Computed values

We ran r2SCAN on Cu2GdCeO2Se2 (No. 99) and found that its unit-cell volume is 137.5 Å³ and its number of atoms in the cell is 8.
When BaMn2ThO6 (P4/mmm) is calculated with r2SCAN, the cell volume (Z = 1) is 121.3 Å³.